[r2SCAN+rVV10] S2Sb2Se(10-14) surface (space group R-3m, No. 166), top layer Sb, then S, from the bulk band edges: surface ionisation energy = 4.9 eV
[DFT-r2SCAN] In2Al3P4Sb (space group Cm), (010) surface, 8.2 Å film: surface ionisation energy = 5.6 eV
[DFT-HSE06] Br2Cl4Tl2W(110) surface (space group C2/m, No. 12), thickness t = 11.4 Å: surface ionisation energy = 4.9 eV
[DFT-HSE06] yttrium copper sulfide (YCuS2) (space group Pnma, No. 62), (100) slab, top layer S, then Y, from the bulk band edges: surface ionisation energy = 6.2 eV
[r2SCAN+D3(BJ)] CuC4N2H4Cl2 (space group C2/m, No. 12), two-dimensional (2D) nanosheet, 2-layer-thick film: surface ionisation energy = 5.9 eV
[DFT-HSE06] magnesium cadmium oxide (MgCd2O3) (space group Cmc2_1, No. 36), (100) slab, top layer Cd, then O, from the bulk band edges: surface ionisation energy = 6.7 eV
[r2SCAN+rVV10] Ga4Sb2SeSn(001) surface (space group I-42m, No. 121), top layer half a plane of Sb, then 2 Ga, from the bulk band edges: surface ionisation energy = 4.8 eV
[DFT-r2SCAN] Hf3ZrO8 (space group I-42m), (001) surface, ending in 2 O over HfZr, from the bulk band edges: surface ionisation energy = 8.3 eV
[DFT-r2SCAN] cesium bismuth selenide (CsBi4Se7) (space group C2/m, No. 12), (51-2) slab: surface ionisation energy = 5.0 eV